Computed values

At the r2SCAN level, tetragonal Na2O5PSb [P4/nmm] shows a total magnetic moment of 0.00 μB per formula unit. At the r2SCAN+rVV10 level, CsNbO2F2 [Amm2] shows a net moment per formula unit of 0.00 μB. At the MVS level, tetragonal GeVY [P4/nmm] shows a net moment per formula unit of 0.00 μB. At the r2SCAN level, tetragonal CuMnPt12Ta2 [I4/mmm] (remark: another spin order may be lower) shows a magnetic moment of 4.87 μB per formula unit. According to r2SCAN, Ta4Si3 [I4/mcm] has a total spin moment of 0.00 μB per formula unit. According to r2SCAN, monoclinic BiF6Gd [P21/m] has a magnetic moment of 7.00 μB per formula unit. According to r2SCAN, monoclinic BiNiO3 [P21/c] has a net moment of 0.00 μB per formula unit. According to r2SCAN, monoclinic MoO4Tm [C2/c] (remark: 4f moments left out) has a total magnetic moment of 0.00 μB/formula unit. At the r2SCAN level, rhombohedral AgCNS [R3m] shows a magnetic moment of 0.00 μB per formula unit. According to r2SCAN+rVV10, monoclinic MoNa4O5 [C2/m] has a total spin moment per formula unit of 0.00 μB. According to LDA, tetragonal Fe2HfO6Sr [P4/mmm] (remark: another spin order may be lower) has a magnetic moment of 3.05 μB per formula unit. At the HSE06 level, monoclinic HfPtS6V [Cm] (remark: another spin order may be lower) shows a total spin moment of 1.00 μB/formula unit. At the r2SCAN+U level, AuVF7 [Pm] shows a magnetic moment of 0.00 μB/formula unit. According to r2SCAN+rVV10, Ca3Zn3Te2O12 [Ia-3d] has a total magnetic moment of 0.00 μB per formula unit. According to r2SCAN+rVV10, rhombohedral GeTe has a magnetic moment per formula unit of 0.00 μB. At the HSE06 level, orthorhombic Y2TiO5 [Pnma] shows a total spin moment per formula unit of 0.00 μB. According to PBE, tetragonal EuLi2Te2 [I4/mmm] has a total magnetic moment of 7.0 μB per formula unit. At the r2SCAN+rVV10 level, CaCo2O4 [P21/m] shows a net magnetic moment per formula unit of 0.00 μB. According to HSE06, Ni8Mg [I4/mmm] has a net moment per formula unit of 5.58 μB. At the PBEsol+SOC level, trigonal Ce2O2Te [P-3m1] (remark: another spin order may be lower) shows a total spin moment of 1.89 μB/formula unit. At the r2SCAN level, orthorhombic B6HgMg3O13 [Cmc21] shows a net moment per formula unit of 0.00 μB. At the r2SCAN+rVV10 level, rhombohedral InS2Y [R-3m] shows a total spin moment of 0.00 μB per formula unit. At the r2SCAN level, tetragonal Cu3Nb2V5 [P4/mmm] shows a total magnetic moment of 0.00 μB per formula unit. According to r2SCAN+U, monoclinic CrHO4V [Pm] has a net moment per formula unit of 4.00 μB.